First-principles data

| Formula | Symmetry | Theory | Result |
|---|---|---|---|
| TiCu5Ag3 | Imm2 | EAM (force field) | conventional cell volume (18 atoms) 264.5 Å³; volume per atom 14.69 Å³ |
| NbRuSb half-Heusler | - | r2SCAN | unit-cell volume (12 atoms) 234.1 Å³ |
| GeBi2S2Te2 | Cm | PBEsol | unit cell volume 826.7 Å³; number of formula units Z 4; volume per atom 29.52 Å³ |
| Zr2Nb4Mo2Si3Ge | C2 | N12 | conventional cell volume 396.2 Å³; number of formula units Z 2 |
| Ca2Cu5Si3 | Ibam | r2SCAN | unit cell volume (Z = 4) 640.8 Å³; volume per atom 16.02 Å³ |
| RbAuSeS2 | C2/c | PBEsol | unit cell volume 538.2 Å³; number of formula units Z 4 |
| PbSnS2 | R-3m | r2SCAN | cell volume V (hexagonal axes, 12 atoms) 307.8 Å³; volume per atom 25.65 Å³ |
| KB2PO6 | P21 | r2SCAN | volume of the conventional unit cell 214.6 Å³; number of formula units Z 2; volume per atom 10.73 Å³ |
| Pt5Au | P4/mmm | vdW-DF-C09 | volume of the unit cell 92.79 Å³; number of atoms in the cell 6 |
| CaScBi | I4/mmm | PBEsol | unit-cell volume (12 atoms) 335.6 Å³; volume per atom 27.97 Å³ |
| ScTiCo2Si2 | P21/c | r2SCAN | conventional cell volume (24 atoms) 329.5 Å³ |
| Gadox (gadolinium oxysulphide) | - | CHGNet 0.3.0 (machine-learned potential) | unit cell volume (Z = 1) 86.96 Å³ |
| Cr5Ga2C3 | R-3m | SG4 | volume of the conventional unit cell (hexagonal axes) 308.2 Å³; number of formula units Z 3 |
| V5SeS3 | Cm | PBEsol | cell volume (Z = 2) 251.7 Å³ |
| Mn2Co4AlSn | C2/m | MACE-MPA-0 (machine-learned potential) | conventional cell volume 201.1 Å³; number of atoms in the cell 16 |
| Zr3HfAl8 | P3m1 | MACE-MPA-0 (machine-learned potential) | conventional cell volume 211.5 Å³; number of formula units Z 1; volume per atom 17.63 Å³ |
| Mg2CdS3 | C2/m | r2SCAN | conventional cell volume 444.2 Å³; number of atoms in the cell 24; volume per atom 18.51 Å³ |
| MnAl4 | Im-3m | PBEsol | unit cell volume 173.3 Å³; number of formula units Z 2 |
| Ca2Au2AsP | Cm | HSE06 | unit cell volume 264.1 Å³; number of atoms in the cell 12; volume per atom 22.01 Å³ |
| IrGa2 | Immm | LDA | unit-cell volume 83.73 Å³; number of formula units Z 2 |
| Ti2S3Te | P3m1 | rVV10 | unit cell volume 132.0 Å³; number of atoms in the cell 6 |
| NbWMo3 | Fmm2 | revPBE | volume of the conventional unit cell 329.4 Å³; number of formula units Z 4 |
| Li3NbS4 | P-43m | r²SCAN+rVV10 | unit cell volume (8 atoms) 215.3 Å³; volume per atom 26.91 Å³ |
| AgCu2Ge | Pm | PBE | cell volume V (8 atoms) 117.9 Å³ |
| BaHo2FeS5 | I4/mcm | PBE | cell volume V (Z = 4) 784.1 Å³ |
| HgZn2S3 | P3m1 | r²SCAN+D3(BJ) | unit cell volume (Z = 1) 127.2 Å³ |
| PtAu2ZrO5 | P-1 | r2SCAN | cell volume V 712.3 Å³; number of atoms in the cell 54 |
| SrMgIn4Pd2 | Immm | r2SCAN | volume of the unit cell (Z = 2) 369.7 Å³ |
| Sc2AgZn | Fm-3m | r2SCAN | cell volume V 308.5 Å³; number of formula units Z 4 |
| GeSi2O6 | C222 | MACE-MPA-0 (machine-learned potential) | cell volume (18 atoms) 267.0 Å³ |
| GeSi3 | P2/m | GFN1-xTB (tight binding) | cell volume V 180.3 Å³; number of formula units Z 2; volume per atom 22.53 Å³ |
| LaYFe2O6 | P4/mmm | PET-OMat-S (machine-learned potential) | unit cell volume (10 atoms) 119.9 Å³ |